Simulation summary

| Compound | Space group | Case | Theory | Result |
|---|---|---|---|---|
| Ca-Mg-Au-Ga compound Ca2Mg3Au2Ga | Cm | - | r2SCAN | hull distance 52 meV/atom; E_coh 2.93 eV per atom; N(E_F) 0.47 per eV per atom; bare Sommerfeld coefficient 8.96 mJ/(mol K²); ρ_calc 5.64 g cm⁻³; energy of formation including the spin-orbit interaction -0.571 eV per atom |
| HfTaO3N | P21 | - | r2SCAN | S_vib at 50 K 6.0 J/(mol K); S_vib at 100 K 24.6 J/(mol K); S_vib at 200 K 67.8 J/(mol K); S_vib at 298 K 106.2 J/(mol K); S_vib at 600 K 193.2 J/(mol K); S_vib at 1000 K 265.2 J/(mol K) |
| rhombohedral O3V2 | - | under biaxial strain of -0.5% in the (11-20) plane | PBEsol+DMFT | γ 77.65 mJ/(mol K²) |
| Ba5Sb9 (barium antimonide) | Fdd2 | - | r²SCAN+rVV10 | hull distance 76 meV/atom; E_coh 3.47 eV per atom; N(E_F) 0.30 per eV per atom; bare Sommerfeld coefficient 9.9 mJ/(mol K²); ρ_calc 5.62 g cm⁻³; energy of formation including the spin-orbit interaction -0.886 eV per atom |